First-principles data

Crystal, Symmetry, Method, Bulk modulus [GPa]
triclinic Cu3ZnW4O16 (copper zinc tungsten oxide), P1, DFT-r2SCAN, 123